DFT results

triclinic LiAcMo₆Se₆S₂ (space group P1)
functional: r²SCAN+rVV10
unit cell volume: 321.0 Å³
number of formula units Z: 1